Calculated properties

Boltzmann equation in PET-MAD, on a structure that the potential relaxed and DFT didn't run on ZnO (zinc monoxide) (space group F-43m, cubic), temperature: 300 finished: mean lattice thermal conductivity κL at 300 K (BTE, machine learning potential) = 65.09 W/m-K, MLIP-BTE lattice thermal conductivity κL in the best-conducting direction at 300 K = 65.09 W/m-K, MLIP-BTE phonon thermal conductivity at 300 K, minimised over all directions = 65.09 W/m-K, ratio of maximum to minimum directional lattice thermal conductivity at 300 K from the Boltzmann transport equation with a machine learning interatomic potential = 1.00, orientation-averaged phonon thermal conductivity at 300 K excluding phonon-isotope scattering (BTE with MLIP force constants) = 73.35 W/m-K, mean frequency-normalised phonon linewidth at 300 K from MLIP-based Boltzmann transport = 0.63 %; vs lab value: ZnO (hexagonal, P63mc): thermal conductivity 54 W/(m K) (300 K, mean over crystal axes)
Boltzmann equation in PET-MAD, on a structure that the potential relaxed and DFT didn't run on YNb3O6 (space group P-62m, hexagonal), temperature: 300 finished: mean lattice thermal conductivity κL at 300 K (BTE, machine learning potential) = 30.86 W/m-K, MLIP-BTE lattice thermal conductivity κL in the best-conducting direction at 300 K = 37.45 W/m-K, MLIP-BTE phonon thermal conductivity at 300 K, minimised over all directions = 17.67 W/m-K, ratio of maximum to minimum directional lattice thermal conductivity at 300 K from the Boltzmann transport equation with a machine learning interatomic potential = 2.12, orientation-averaged phonon thermal conductivity at 300 K excluding phonon-isotope scattering (BTE with MLIP force constants) = 30.89 W/m-K, mean frequency-normalised phonon linewidth at 300 K from MLIP-based Boltzmann transport = 0.43 %